When SrNiF4 [Cmc21] is calculated with r2SCAN+U, the calculated energy gap of the non-polar reference is 5.27 eV.

When Ba2HfTiO6 [P4mm] is calculated with r²SCAN, the calculated energy gap of the non-polar reference is 2.78 eV.